DFT results

Task: estimate the r²SCAN+rVV10 shifted to the HSE06 gap result for KBSe₃ (space group Cc).
Answer: index of refraction at 9° to the a-axis for a wavelength of 589 nm 2.19, n (E ∥ b, λ = 589 nm) 2.29 and refractive index approximately perpendicular to (001) at a wavelength of 589 nm 2.68

Task: estimate the r2SCAN result for La₄AsS₇ (space group P4̄m2) (remark: without LO-TO splitting).
Answer: highest optical phonon frequency at Γ 275 cm-1

Q: What does Meep, on r²SCAN with the gap of HSE06 give for NaPb2LaSnSe5 (space group P1)?
A: The wire-grid polarizer extinction ratio at 365 nm is 48.8 dB and the WGP transmittance at 365 nm is 59 %.

Task: estimate the r²SCAN+rVV10 result for Si₂CN₄ (100) grown on ZnAl₂S₄ (100).
Answer: ideal work of separation 1.22 J/m2, shortest nearest-neighbour distance across the interface 1.84 angstrom and interface dipole potential step ΔV -0.62 eV

Task: estimate the PBEsol result for Mn₂Fe₃Pt₃ (space group R3m) (pressurized to 12 GPa) (remark: doubtful: the cells may be in different spin or electronic states, so their differences needn't come from the stated change).
Answer: DOS near EF (about ±0.4 eV) 1.124 states/eV per atom and highest spin moment of any atom 2.678 μB

Q: What does r2SCAN give for NbVO₅ (space group Pmn2₁) (under biaxial strain of +1.6% in the (001) plane)?
A: The min. optical phonon freq. at Γ (imag. as negative) is -34.55 cm-1, the average ε∞ is 4.915 and the mean long-wavelength refractive index is 2.217.

Task: estimate the r2SCAN result for BaNd₂O₄ (space group Pnma) (at a temperature of 300 K).
Answer: median group velocity vg of the heat carriers in the direction of maximum thermal conductivity 1.8 km/s and τ_median of heat carriers along the axis of largest κ 4.3 ps

Q: What does PBEsol give for MgPtCuSn (space group F4̄3m)?
A: The atomic volume is 16.2 Å³ per atom.